Measurements on Ni2Si (Pnma) find a band gap of 0 eV (metallic, no gap). HSE06 gives Ni2Si (dinickel silicide) [P4/nmm] a calculated band gap of 0.0 eV.

r2SCAN+rVV10 predicts that K6SI2Cl2 [C2/m] has a calculated band gap of 2.3 eV.

r2SCAN gives K2CuAsS4 [Fddd] a calculated band gap of 1.0 eV.

LAK predicts that VCrIr3Ni3 [P-6m2] (remark: doubtful) has a calculated band gap of 0.0 eV.